First-principles data

Within r2SCAN's bands fitted to HSE06's (with spin-orbit coupling), monoclinic Ga7InN8 (space group Cm) is found to have a band gap of the bands used, in HSE06 with spin-orbit coupling of 2.67 eV.
Within r2SCAN's bands fitted to HSE06's (with spin-orbit coupling), tetragonal CuAgBaSiTe4 (space group I-4) (temperature: 600, bands: hse06, carriers: holes, doping: 19) is found to have a band gap of the bands used, in HSE06 with spin-orbit coupling of 1.09 eV.
rucklidgeite (PbBi2Te4) (space group R-3m) (temperature: 600, bands: hse06, carriers: holes, doping: 19) was studied in r2SCAN's bands fitted to HSE06's (with spin-orbit coupling), where its band gap of the bands used, in HSE06 with spin-orbit coupling equals 0.18 eV.
Within r2SCAN's bands fitted to HSE06's (with spin-orbit coupling), orthorhombic SnZrO4 (space group Cmmm) is found to have a band gap of the bands used, in HSE06 with spin-orbit coupling of 3.89 eV.
Within r2SCAN's bands fitted to HSE06's (with spin-orbit coupling), Na2SnS3 (space group Cmc21) is found to have a band gap of the bands used, in HSE06 with spin-orbit coupling of 3.04 eV.
Within r2SCAN's bands fitted to HSE06's (with spin-orbit coupling), orthorhombic ZnSb2 (space group Pna21) (temperature: 900, bands: hse06, carriers: electrons, doping: 19) is found to have a band gap of the bands used, in HSE06 with spin-orbit coupling of 1.17 eV.
monoclinic GeSiTe3 (space group C2) (temperature: 600, bands: hse06, carriers: electrons, doping: 19) was studied in r2SCAN's bands fitted to HSE06's (with spin-orbit coupling), where its band gap of the bands used, in HSE06 with spin-orbit coupling equals 1.44 eV.
chalcopyrite SnZnP2 (space group I-42d) was studied in r2SCAN's bands fitted to HSE06's (with spin-orbit coupling), where its band gap of the bands used, in HSE06 with spin-orbit coupling equals 1.67 eV.
Within r2SCAN's bands fitted to HSE06's (with spin-orbit coupling), rhombohedral Ta2Au3Cu3Te8 (space group R3m) (temperature: 600, bands: hse06, carriers: holes, doping: 19) is found to have a band gap of the bands used, in HSE06 with spin-orbit coupling of 1.67 eV.
Within r2SCAN's bands fitted to HSE06's (with spin-orbit coupling), rhombohedral Cd2CeBa2As4 (space group R-3m) (temperature: 600, bands: hse06, carriers: holes, doping: 19) is found to have a band gap of the bands used, in HSE06 with spin-orbit coupling of 0.76 eV.